DFT results

Task: estimate the a search for surface states (r²SCAN) result for scheelite zirconium orthogermanate.
Answer: theoretical intrusion of empty surface bands into the bulk gap 0.00 eV, theoretical extension of filled surface states into the gap from the valence band edge 0.10 eV and theoretical energy range of the band gap covered by surface states 0.10 eV